[r2SCAN+U] Rb2CoI4 (P21/m): net magnetic moment = 0.00 μB per formula unit
[HSE06 hybrid DFT] Ti3Pd2PtIn3 (P-62m) (remark: another spin order may be lower): net magnetic moment = 2.62 μB per formula unit
[r2SCAN meta-GGA] Si2B2O7 (P6mm): net magnetic moment = 0.00 μB per formula unit
[DFT-LDA] Mg2CuZnO4 (Amm2) (remark: another spin order may be lower): net magnetic moment = 0.99 μB per formula unit
[r2SCAN meta-GGA] CaSbO2I (Cmmm): net magnetic moment = 0.00 μB per formula unit
[r2SCAN meta-GGA] BiMg2ZrO6 (R3): net magnetic moment = 1.0 μB per formula unit
[revPBE] Ni3S2 (R32): net magnetic moment = 0.00 μB per formula unit
[revPBE] La2FeAlO6 (C2/m) (remark: another spin order may be lower): net magnetic moment = 5.00 μB per formula unit
[r2SCAN meta-GGA] LiEu4InN2 (P-6m2): net magnetic moment = 28.91 μB per formula unit
[DFT (PBE)] LiMgMn2Te4 (I-4): net magnetic moment = 9.00 μB per formula unit
[r2SCAN meta-GGA] double perovskite NaBa2IO6: net magnetic moment = 0.00 μB per formula unit
[r2SCAN meta-GGA] ZrPdAl (Amm2): net magnetic moment = 0.73 μB per formula unit
[r2SCAN meta-GGA] WZn3 (Pm-3m): net magnetic moment = 0.00 μB per formula unit
[r2SCAN meta-GGA] HgRu2O6 (P-31m): net magnetic moment = 0.00 μB per formula unit
[r2SCAN meta-GGA] La2FeScO6 (R-3) (remark: other calculations of this phase find no net moment): net magnetic moment = 5.0 μB per formula unit
[r2SCAN meta-GGA] InAl3As4 (P-43m): net magnetic moment = 0.00 μB per formula unit
[r2SCAN+U] Ca3Cu2Mn3O12 (P1) (remark: the magnetic order is undecided): net magnetic moment = 5.0 μB per formula unit
[r2SCAN meta-GGA] MnRhZn6 (Fm-3m): net magnetic moment = 0.00 μB per formula unit
[HSE06 hybrid DFT] Cu4BS3 (R-3): net magnetic moment = 0.00 μB per formula unit
[DFT-LDA] CoGe (R-3m) (remark: another spin order may be lower): net magnetic moment = 0.62 μB per formula unit
[r2SCAN meta-GGA] ScCuAsI (P-3m1): net magnetic moment = 0.00 μB per formula unit
[HSE06 hybrid DFT] Mg3NF3 (Pmmm): net magnetic moment = 0.00 μB per formula unit
[r2SCAN+rVV10] LiMgCl3 (R3c): net magnetic moment = 0.00 μB per formula unit
[r2SCAN meta-GGA] CsCl-type RuSi (Pm-3m): net magnetic moment = 0.00 μB per formula unit
[WC+U] MnO (R-3m): net magnetic moment = 0.00 μB per formula unit
[r2SCAN+rVV10] As2SO6 (P21212): net magnetic moment = 0.00 μB per formula unit
[TM] MnWCr4 (Pmma) (remark: another spin order may be lower): net magnetic moment = 2.99 μB per formula unit
[DFT-LDA] FeHgO (C2/m) (remark: another spin order may be lower): net magnetic moment = 2.72 μB per formula unit
[r2SCAN+rVV10] YIrTe (F-43m): net magnetic moment = 0.00 μB per formula unit
[r2SCAN meta-GGA] Sc4TiN5 (C2/m): net magnetic moment = 0.00 μB per formula unit
[r2SCAN+U] K5Co2F12 (P-1) (remark: the magnetic order is undecided): net magnetic moment = 1.00 μB per formula unit
[r2SCAN meta-GGA] SiO2 (P-62c): net magnetic moment = 0.00 μB per formula unit